Computed values

| Compound | Symmetry | Method | Result |
|---|---|---|---|
| PdNiSi2 | P21/m | MACE-MPA-0 (machine-learned potential) | cell volume 107.1 Å³; number of formula units Z 2 |
| monoclinic KScGa$_{8}$ | C2/m | PET-OMat-S (machine-learned potential) | unit cell volume (Z = 2) 413.0 Å³; volume per atom 20.65 Å³ |
| LuFe2Si2 | I4/mmm | WC | volume of the conventional unit cell (10 atoms) 141.1 Å³; volume per atom 14.11 Å³ |
| monoclinic KGeNbO$_{5}$ | C2/c | r2SCAN meta-GGA | conventional cell volume (32 atoms) 440.3 Å³ |
| monoclinic In$_{4}$GaPSb$_{4}$ | Cm | PET-MAD-S 1.6+D3(BJ) (machine-learned potential) | conventional cell volume 623.1 Å³; number of formula units Z 2 |
| pyrochlore Lu$_{2}$Hf$_{2}$O$_{7}$ | - | r2SCANh | unit cell volume 1110 Å³; number of atoms in the cell 88 |
| triclinic Y$_{2}$CBrCl | P1 | r2SCAN+D3(BJ) | unit cell volume 341.7 Å³; number of formula units Z 3 |
| hexagonal ScAuIn | P$\bar{6}$2m | PET-OMat-S (machine-learned potential) | conventional cell volume 187.8 Å³; number of atoms in the cell 9; volume per atom 20.87 Å³ |